- B3H12Th (space group Fm-3c): r2SCAN meta-GGA ΔE_hull 52 meV per atom, cohesive energy per atom 3.51 eV atom⁻¹, density of states at the Fermi level 0.25 per eV per atom, Sommerfeld constant without mass enhancement 9.4 mJ/(mol K²), theoretical density 2.43 g/cc, spin-orbit-corrected formation energy per atom -0.221 eV atom⁻¹
- BaN3V (space group P21/m): r2SCAN meta-GGA ΔE_hull 28 meV per atom, cohesive energy per atom 5.24 eV atom⁻¹, density of states at the Fermi level 0.04 per eV per atom, Sommerfeld constant without mass enhancement 0.50 mJ/(mol K²), theoretical density 5.04 g/cc
- Nb2RuTe4 (space group C2/m): r2SCAN meta-GGA ΔE_hull 95 meV per atom, cohesive energy per atom 4.43 eV atom⁻¹, density of states at the Fermi level 0.38 per eV per atom, Sommerfeld constant without mass enhancement 6.30 mJ/(mol K²), theoretical density 8.18 g/cc, spin-orbit-corrected formation energy per atom -0.389 eV atom⁻¹
- AlPt9V2 (space group P4/mmm): r2SCAN meta-GGA ΔE_hull 3 meV per atom, cohesive energy per atom 5.94 eV atom⁻¹, density of states at the Fermi level 0.61 per eV per atom, Sommerfeld constant without mass enhancement 17.2 mJ/(mol K²), theoretical density 17.65 g/cc, spin-orbit-corrected formation energy per atom -0.579 eV atom⁻¹